DFT results

* SrRuSn3 in I4mm, (100) surface, 4.8 Å film: PET-OMat-S (machine-learned potential) surface energy 0.67 J/m2
* NiAs-type manganese arsenide, (0001) face, top layer half a layer of Mn, then As: r2SCAN surface energy 1.26 J/m2
* magnesium metaphosphate (MgP2O6) in C2/c, (110) face, top layer O, then MgO: r2SCAN surface energy 0.63 J/m2
* Lu2Li3RbO5 in Cmcm, (010) face: r2SCAN surface energy 0.82 J/m2
* FeSnRuO6 in P42nm, (100) surface, ending in 3 O over FeSnRu: r2SCAN surface energy 1.30 J/m2
* La3Si3Cl2 in C2/m, (51-2) face, top layer SiCl, then La2Si2Cl: r²SCAN+rVV10 surface energy 0.92 J/m2
* Rh4Sc3Ca in R-3m, (10-11) face, top layer half a layer of Ca, then Rh: r2SCAN surface energy 1.73 J/m2
* GaY3N2 in P63/mmc, (10-10) face: r2SCAN surface energy 1.07 J/m2